Computed values

Ti2GaC (space group R3m) | r²SCAN | distance to the convex hull: 34 meV per atom | cohesive energy: 5.77 eV atom⁻¹ | DOS at the Fermi level: 0.27 per eV per atom | unrenormalised electronic heat capacity coefficient: 2.56 mJ/(mol K²) | density ρ: 5.40 g/cm³
CoIrTa (space group P6$_{3}$/mmc), (10-10) surface plane, film thickness 3.7 Å | PBEsol+DMFT | electronic specific heat coefficient: 8.289 mJ/(mol K²)